Calculated properties

## orthorhombic HfRuPtCu in Pmmm, No. 47
r²SCAN results
EFG Vzz (Ru): -7.11 ×10²¹ V/m²
ηQ(Ru): 0.60